DFT results

Calculations on Ru4CoAu4 [I4/mmm, No. 139] with HSEsol (remark: doubtful) yield a cell volume V (Z = 2) of 268.5 Å³.

Calculations on TaMo3O8 [R-3] with r²SCAN yield a cell volume V (hexagonal axes) of 381.1 Å³ and a number of atoms in the cell of 36.

With GGA-PBEsol, we obtain for BaFe2C2 [I4/mmm, No. 139] a cell volume V (Z = 2) of 134.6 Å³ and a volume per atom of 13.46 Å³.

Calculations on SrCaCdAsSb [Cmc2_1, No. 36] with r²SCAN yield a cell volume V (Z = 4) of 591.5 Å³.

Calculations on Ga3AlN4 [Cm] with GFN1-xTB (tight binding) yield a cell volume V of 204.8 Å³, a number of formula units Z of 2 and a volume per atom of 12.80 Å³.

Calculations on Zn3BeO4 [I-42m] with r²SCAN+rVV10 yield a cell volume V (Z = 2) of 163.5 Å³.

Calculations on SiO2 [C222_1, No. 20] with LDA yield a cell volume V (Z = 8) of 350.5 Å³.

With r²SCAN+D3(BJ), we obtain for La4N2S3 [Pnnm] a cell volume V (18 atoms) of 419.4 Å³.

Calculations on Ag2ZnAsS4 [I-4, No. 82] with PET-MAD-S 1.6 (machine-learned potential) yield a cell volume V (16 atoms) of 355.7 Å³ and a volume per atom of 22.23 Å³.

With GGA-PBEsol, we obtain for B20 RhGe [P2_13, No. 198] a cell volume V (Z = 4) of 115.0 Å³.

With r²SCAN+rVV10, we obtain for Ni22Ge7S4 [Cm, No. 8] a cell volume V of 827.0 Å³ and a number of formula units Z of 2.

With r²SCAN+rVV10, we obtain for Pb2As2Te5 [P-3m1] a cell volume V (Z = 1) of 274.6 Å³.

Calculations on SrPbZrOsO6 [I-4, No. 82] with MACE-MPA-0 (machine-learned potential) yield a cell volume V of 274.0 Å³ and a number of atoms in the cell of 20.

With r²SCAN, we obtain for Sc6RuRh5 [Cmmm, No. 65] a cell volume V (Z = 2) of 395.0 Å³.

With r²SCAN+U, we obtain for Cs2Ac2PuO6 [C2/m, No. 12] a cell volume V of 516.3 Å³ and a number of atoms in the cell of 22.

Calculations on MgC2O4Cl2 [C2, No. 5] with r²SCAN+rVV10 yield a cell volume V (36 atoms) of 724.0 Å³.

Calculations on SrCu2SiS4 [I-42m] with MACE-MPA-0 (machine-learned potential) (remark: doubtful: it relaxed to a cell whose proportions differ from the given one's by over 8%) yield a cell volume V of 329.3 Å³, a number of formula units Z of 2 and a volume per atom of 20.58 Å³.

With SevenNet-0 (machine-learned potential), we obtain for Na2POF5 [Imm2, No. 44] a cell volume V of 274.0 Å³ and a number of atoms in the cell of 18.

Calculations on In3IrO [R-3c, No. 167] with r²SCAN yield a cell volume V (hexagonal axes) of 531.7 Å³ and a number of formula units Z of 6.

With PET-OMat-S (machine-learned potential), we obtain for RbInTe2 [I4/mcm, No. 140] a cell volume V (Z = 4) of 623.1 Å³ and a volume per atom of 38.95 Å³.

Calculations on ZrNbCN [P4/mmm] with GGA-PBE yield a cell volume V of 46.92 Å³ and a number of formula units Z of 1.

Calculations on RbPb2Br5 [I4/mcm, No. 140] with vdW-DF3-opt2 yield a cell volume V of 1010 Å³ and a number of atoms in the cell of 32.

Calculations on Ac3NS3 [Pmmn, No. 59] with r²SCAN yield a cell volume V of 397.6 Å³ and a number of atoms in the cell of 14.

Calculations on Rb2Co(SeO4)2·6H2O [P2_1/c, No. 14] with r²SCAN+U yield a cell volume V (62 atoms) of 721.7 Å³.